compound	space group	functional	V/N [Å^3/atom]
GaAl	R-3m	PET-MAD-S 1.6 (machine-learned potential)	16.4